Simulation summary

| Crystal | Space group | Functional | Result |
|---|---|---|---|
| La2Ni4CuGa3 | P-4m2 | r2SCAN meta-GGA | closest Ni–Ga contact distance 2.39 Å; closest Ni–Cu contact distance 2.45 Å; closest La–Ni contact distance 3.17 Å |
| C14H24FeKN8 | I4/m, tetragonal | r2SCAN+rVV10 | closest C–H contact distance 1.08 Å; closest C–N contact distance 1.17 Å; closest Fe–C contact distance 1.93 Å; closest K–N contact distance 2.89 Å |